Simulation summary

| Crystal | Space group | System | Method | Remark | Result |
|---|---|---|---|---|---|
| HfZr2IrAu2Al3 | Amm2, No. 38 | - | r²SCAN | - | Im ε_inter at ħω = 3 eV 14; Im ε_inter at ħω = 5 eV 9.6 |
| FeP2TeO8 | P-1, No. 2 | - | r2SCAN+U | - | mean atomic volume 14.1 Å³ per atom |
| YPtGa4 | Cmcm | - | r²SCAN | - | N(EF) with SOC 0.27 per eV per atom |
| Ti5Fe4Ru | P4/mmm, No. 123 | - | r²SCAN | - | ΔHf -0.34 eV atom⁻¹ |
| ThZr2(11-20) surface | P6/mmm, No. 191 | - | r²SCAN | - | E_vac − EF 3.71 eV |
| Cs2FeVS4 | Fddd, No. 70 | - | r2SCAN+rVV10 | - | highest spin moment in any atom-centred sphere 3.02 μ_B |
| Fe6Ga2B(10-10) surface | P-62m, No. 189 | - | r²SCAN | - | E_vac − EF 4.58 eV |
| Mg3VI8 | R-3m, No. 166 | - | r2SCAN+U+rVV10 | - | distance to the convex hull 1 meV per atom; D_calc 4.64 g/cc; heat of formation with spin-orbit effects included -1.092 eV atom⁻¹ |
| Sc5Si3 | P63/mcm | Sc 2p core level, reference: scandium, in space group 194 | r²SCAN | - | EB referred to the Fermi level 398.42 eV; binding energy shift ΔEB 0.12 eV; initial-state contribution to the core-level shift -0.05 eV; final-state contribution to the CLS 0.17 eV |
| Hf2GeAs | P4/mmm, No. 123 | - | r²SCAN | metallic, and in good metals electrons carry most of the heat | bulk-to-shear modulus ratio 1.73; speed of sound (longitudinal) 4.65 km/s; S-wave velocity VS 2.66 km/s; average sound velocity 2.95 km/s; TD 325 K; glass limit of κ_lat 0.76 W/(m K) |
| Ba3SrMo2O9 | P-3m1, No. 164 | - | r2SCAN+U shifted to the HSE06 gap | - | refractive index at 589 nm (E ⊥ c) 2.14; refractive index along the c axis at 589 nm 2.30 |
| Cs2TlIrCl6 | Fm-3m, No. 225 | - | r2SCAN+rVV10 | - | distance to the convex hull 0.0 meV per atom; cohesive energy Ec 3.48 eV atom⁻¹; D_calc 4.88 g/cc; heat of formation with spin-orbit effects included -1.528 eV atom⁻¹ |
| Ga2AlSn | R-3m, No. 166 | - | r²SCAN | - | compression modulus 58 GPa |
| KAgO2 | C2/c, No. 15 | - | vdW-DF2 | - | E − E(Pmmm) 32.34 meV per atom |
| hexagonal BN | - | Be_{B} center, at the allowed chemical potentials that minimize its formation energy | r2SCAN+rVV10 with HSE06 band edges | further charges may be stable | formation energy at the VBM for charge state 0 3.00 eV; formation energy at the VBM for charge state -1 4.25 eV |
| YCoPO | P4/nmm, No. 129 | - | r²SCAN | the magnetic order is undecided | net magnetic moment μ 0.14 μB per atom |
| GdYScSbO7 | Imma, No. 74 | - | r²SCAN | - | distance to the convex hull 0.0 meV per atom; cohesive energy Ec 6.35 eV atom⁻¹; D_calc 6.22 g/cc; heat of formation with spin-orbit effects included -3.199 eV atom⁻¹ |
| Y3SBr7 | P3m1, No. 156 | - | r2SCAN+SOC | - | hole-band spin splitting 6 meV; coefficient α of the SOC-induced valence-band spin splitting 0.08 eV Å; conduction-band spin splitting 0.00 meV |
| BaY2CrN4 | Cmcm, No. 63 | - | HSE | - | calculated E_gap 0.80 eV |
| SrCaSn2O6 | Pmn21 | at 300 K | r²SCAN | - | ω at 50% κph accumulation 68 cm^-1; ω at 90% κph accumulation 273 cm^-1 |
| ScHfFeCo | F-43m, No. 216 | - | r²SCAN | - | log-log slope of magnetic moment versus volume 3.00; bulk modulus of elasticity 123 GPa |
| Ca2SnO4 | Cmce, No. 64 | hole carriers | r2SCAN+SOC | - | Seebeck coefficient (1e+18 cm⁻³ doping, 900 K) 896 μV/K; Seebeck coefficient (1e+19 cm⁻³ doping, 900 K) 698 μV/K; Seebeck coefficient (1e+20 cm⁻³ doping, 900 K) 499 μV/K; Seebeck coefficient (1e+21 cm⁻³ doping, 900 K) 302 μV/K |
| Rb2SrPuO4 | P2/m | - | r²SCAN | - | distance to the convex hull 0.0 meV per atom; cohesive energy Ec 4.86 eV atom⁻¹; D_calc 6.34 g/cc; heat of formation with spin-orbit effects included -2.634 eV atom⁻¹ |
| LaNiZn11 | C2/m | - | r²SCAN | - | Im ε_inter at ħω = 0.5 eV 105; Im ε_inter at ħω = 0.75 eV 63; Im ε_inter at ħω = 1 eV 42; Im ε_inter at ħω = 1.25 eV 36; Im ε_inter at ħω = 1.5 eV 27; Im ε_inter at ħω = 2 eV 29 |
| Ni3Sn-type Ti3In | - | - | r²SCAN | - | mean on-site interatomic force constant (IFC) for Ti 115 N/m; mean on-site interatomic force constant (IFC) for In 148 N/m |
| SrPt3Ge | I4mm, No. 107 | - | r²SCAN | - | G 46.2 GPa; Young's modulus (Y) 124 GPa; ν 0.35; D_calc 12.8 g/cc; bulk modulus of elasticity 133 GPa; AU 0.08 |
| SrPd2P2 | P4/mmm, No. 123 | - | r²SCAN | - | G 43.1 GPa; Young's modulus (Y) 113 GPa; ν 0.31; D_calc 6.73 g/cc; bulk modulus of elasticity 99.6 GPa; AU 0.30 |
| Cu4ZnGe2 | P4/mmm, No. 123 | - | PET-OMat-S (machine-learned potential) | - | elastic constant C44 41.61 GPa; Poisson's ratio (Voigt–Reuss–Hill average) 0.369; polycrystalline P-wave velocity 4.224 km/s; speed of sound (shear waves, polycrystal) 1.923 km/s; elastic Debye temperature θD 265.3 K |
| ordered Hf2.5Ti2.5Ge3 | Amm2, No. 38 | V_{Hf}^× center (next to 5 Ge, 6 Hf and 4 Ti), supercell size: 32 atoms, reference: pure elements | GGA-PBEsol | - | defect formation enthalpy ΔHf 3.19 eV |
| LiTiVO4 | Cmcm, No. 63 | - | r²SCAN | - | ΔHf -2.81 eV atom⁻¹ |
| cubic LuH2 | - | - | r²SCAN | - | real part of the dielectric constant at a wavelength of 633 nm 1.6; ε2 at 633 nm 0.37 |
| Hg2Zn3S5 | R3m | -1% uniaxial strain along [11-20] | r²SCAN | - | lowest zone-center optical phonon frequency (negative if imaginary) 21.62 cm^-1 |